DFT results

crystal & symmetry & functional & theoretical lowest direct bandgap [eV] \\
\hline
CaSF & Cmce & HSE & 3.26 \\